DFT results

| Crystal | Symmetry | Functional | Remark | Highest optical phonon frequency at Γ [cm⁻¹] |
|---|---|---|---|---|
| LiNbWO₆ | R3 | HSE06 | without LO-TO splitting | 1007 |
| SnGeSi4 | I-4m2 | GFN1-xTB (tight binding) | without LO-TO splitting | 455 |
| TaWMoIr | F4̄3m | MACE-MPA-0 (machine-learned potential) | without LO-TO splitting | 186 |
| NiRu₂Al | F4̄3m | PBEsol | without LO-TO splitting | 304 |
| LaCo₂B₂ | I4/mmm | CHGNet 0.3.0 (machine-learned potential) | without LO-TO splitting | 543 |
| VO2F | Cmcm | r²SCAN+rVV10 | without LO-TO splitting | 1123 |
| bismuth tribromide | R3̄ | r²SCAN+rVV10 | without LO-TO splitting | 168 |
| InB₃N₄ | P4̄3m | r2SCAN | without LO-TO splitting | 1016 |